Task: estimate the r2SCAN+rVV10 result for Cs5I4F [I4].
Answer: formation energy -1.94 eV per atom

Task: estimate the r2SCAN result for intermetallic CoIr [I4_1/amd].
Answer: D_calc 16.51 g/cc, signed distance to the hull of all other phases (positive above) 60 meV per atom, atomization energy per atom 5.87 eV per atom and total density of states (TDOS) at EF 0.95 per eV per atom

Task: estimate the r2SCAN+rVV10 result for a-La0.66Al0.34O1.167N0.222 (remark: a learned potential made the glass; this method failed its lab check; its conductivities tend to be low).
Answer: Allen–Feldman thermal conductivity κAF at 300 K 0.728 W/mK and coefficient of thermal diffusivity at 300 K 0.347 mm²/s

Q: What does HSE06 give for Rb2YPuO6 [Fm-3m]?
A: The calculated Eg^dir is 3.11 eV.

Q: What does r2SCAN+U+rVV10 give for potassium sodium iron bromide (KNaFe2Br8) [P-3]?
A: The net magnetic moment μ is 0.00 Bohr magnetons per atom.

Task: estimate the r2SCAN result for zirconium nickel silicide (ZrNi3Si2) [P6/mmm].
Answer: ρ × λ (worst axis) 28.8 ×10⁻¹⁶ Ω m² and spin polarization of the current -14 %

Task: estimate the r2SCAN result for lithium titanium nickel germanide (Li4Ti4Ni5Ge5) [I-4].
Answer: modulus of rigidity 82 GPa and Young's modulus (Y) 204 GPa

Q: What does r2SCAN+U give for potassium lithium neptunium chloride (KLiNp2Cl8) [P-1]?
A: The calculated VBM–CBM gap is 2.64 eV.

Q: What does HSE06 give for SrAg2SiSe4 [I222]?
A: The calculated VBM–CBM gap is 1.02 eV.

Q: What does r2SCAN give for PdAg4Au4 [I4/mmm]?
A: The interband imaginary permittivity ε″ at 0.5 eV is 110, the interband imaginary permittivity ε″ at 0.75 eV is 54, the interband imaginary permittivity ε″ at 1 eV is 23, the interband imaginary permittivity ε″ at 1.25 eV is 11, the interband imaginary permittivity ε″ at 1.5 eV is 7.5 and the interband imaginary permittivity ε″ at 2 eV is 7.4.

Task: estimate the r2SCAN+rVV10 result for ordered Rb0.625K0.375H [R-3m].
Answer: average atomic basin volume of rubidium from Bader analysis 31.2 Å3, average atomic basin volume of potassium from Bader analysis 24.6 Å3 and average atomic basin volume of hydrogen from Bader analysis 20.8 Å3

Task: estimate the PBEsol+D3(BJ) result for InGaAlP3 [Pmm2].
Answer: mh* (harmonic average over directions) 0.255 m_e

Task: estimate the r2SCAN result for intermetallic Rb2Ni9In11 [R-3m].
Answer: formation energy -0.21 eV per atom

Q: What does r2SCAN with spin–orbit coupling give for manganese palladium copper antimonide (Mn2PdCuSb2) [R3m]?
A: The Pd orbital magnetic moment (spin quantization axis along c) is 0.009 μ_B, the Cu orbital magnetic moment (spin quantization axis along c) is 0.007 μ_B, the orbital magnetic moment of palladium with spins along the a axis is 0.012 μ_B and the orbital magnetic moment of copper with spins along the a axis is 0.006 μ_B.

Task: estimate the PBEsol+SOC result for platinum gallium silicide (Pt6Ga8Si) [R-3].
Answer: volume 16.1 Å^3/atom

Q: What does r2SCAN give for YNi6P4 [P-6m2]?
A: The Vzz at the Y nucleus is -4.73 ×10²¹ V/m² and the (Vxx − Vyy)/Vzz at the Y site is 0.00.